| crystal | symmetry | functional | result |
|---|---|---|---|
| C4H14MoN2S4 | P-1 | r2SCAN+rVV10 | zz component of the Mo electric-field-gradient tensor in its principal axis system -0.88 ×10²¹ V/m²; molybdenum electric field gradient (EFG) asymmetry parameter 0.34; Mo NQCC (absolute value) 0.467 MHz; frequency of the uppermost Mo NQR line 0.137 MHz |
| Rb2Pb(SeO4)2 | R-3m | r2SCAN | zz component of the Rb electric-field-gradient tensor in its principal axis system -3.10 ×10²¹ V/m²; rubidium electric field gradient (EFG) asymmetry parameter 0.00; Rb NQCC (absolute value) 10.0 MHz; frequency of the uppermost Rb NQR line 5.00 MHz; zz component of the Pb electric-field-gradient tensor in its principal axis system -13.6 ×10²¹ V/m²; lead electric field gradient (EFG) asymmetry parameter 0.00 |
| Zr6Ga3C2N | C2/m | r2SCAN | zz component of the C electric-field-gradient tensor in its principal axis system -0.09 ×10²¹ V/m²; carbon electric field gradient (EFG) asymmetry parameter 0.17; zz component of the N electric-field-gradient tensor in its principal axis system -0.15 ×10²¹ V/m²; nitrogen electric field gradient (EFG) asymmetry parameter 0.14; N NQCC (absolute value) 0.074 MHz; frequency of the uppermost N NQR line 0.058 MHz |
| LaRh2GeSi | I4mm | r2SCAN | zz component of the Ge electric-field-gradient tensor in its principal axis system 4.43 ×10²¹ V/m²; germanium electric field gradient (EFG) asymmetry parameter 0.00; Ge NQCC (absolute value) 21.0 MHz; frequency of the uppermost Ge NQR line 3.50 MHz; zz component of the Si electric-field-gradient tensor in its principal axis system 2.83 ×10²¹ V/m²; silicon electric field gradient (EFG) asymmetry parameter 0.00 |